Calculated properties

| Formula | Symmetry | System | Method | Result |
|---|---|---|---|---|
| Co3Ga2Ge | Cmmm, no. 65 | aluminum replacing germanium, 1 of 4 replaced | PBEsol | unit cell dimension a 4.028 Å; unit-cell parameter b 12.09 Å; unit-cell edge length c 2.838 Å; mean distance between the dopant and its 8 nearest neighbours 2.486 Å; ΔV_atom/V_atom -0.613 % |
| Sr4Mg3Pd2 | C2/m, no. 12 | - | r²SCAN | E_form -0.34 eV atom⁻¹ |
| HfZrNbAu | P4mm, no. 99 | - | r²SCAN | unscreened plasma frequency 5.26 eV; root-mean-square Fermi velocity 4.83 ×10⁵ m/s; resistivity–mean free path product (ρλ) 8.94 ×10⁻¹⁶ Ω m²; smallest intraband plasma frequency 4.56 eV; largest principal plasma frequency 5.58 eV; resistivity × MFP along the best axis 7.99 ×10⁻¹⁶ Ω m² |
| BaAgAuBi2 | P21/m, no. 11 | - | r2SCAN+rVV10 | average volume per atom 28.5 Å^3/atom |
| zinc citrate dihydrate | P-1, no. 2 | - | r2SCAN+rVV10 | elastic stiffness C45 -1.7 GPa; elastic stiffness C46 6.2 GPa; elastic stiffness C56 4.8 GPa |
| Cu2MnGeTe2S2 | C2, no. 5 | - | r²SCAN | paramagnetic Curie temperature θ_p -66 K |
| V6CrFe | C2/m, no. 12 | - | r2SCAN with spin–orbit coupling | Cr orbital magnetic moment (spin quantization axis along b) -0.019 Bohr magnetons |
| CaB2C6 | Cmmm | - | r2SCAN+rVV10 | E_form -0.21 eV atom⁻¹ |
| SrBi4Fe4TiO15 | Cm, no. 8 | - | r2SCAN+U | Sr-site V_zz 4.74 ×10²¹ V/m²; EFG asymmetry parameter η at the Sr site 0.31; absolute value of the nuclear quadrupole coupling constant of strontium 34.9 MHz; position of the highest-frequency peak in the strontium NQR spectrum 5.77 MHz; Ti-site V_zz 3.07 ×10²¹ V/m²; EFG asymmetry parameter η at the Ti site 0.33 |
| I4/mcm Ni2B(211) on P6/mmm NbB2(10-11) | - | - | r2SCAN+rVV10 | ideal work of separation 3.85 J m⁻²; shortest interatomic distance across the interface 1.84 Å; contact potential difference 0.876 eV |
| NbICl3 | Immm | - | HSE06 | computed direct band gap 2.02 eV; computed SOC-corrected band gap 1.98 eV; computed spin-orbit-corrected direct band-gap energy 2.01 eV |
| K3Pu3SbSe8 | R-3m | - | r2SCAN+rVV10 | K-site V_zz -1.23 ×10²¹ V/m²; EFG asymmetry parameter η at the K site 0.23; absolute value of the nuclear quadrupole coupling constant of potassium 1.80 MHz; position of the highest-frequency peak in the potassium NQR spectrum 0.908 MHz; Sb-site V_zz -4.20 ×10²¹ V/m²; EFG asymmetry parameter η at the Sb site 0.00 |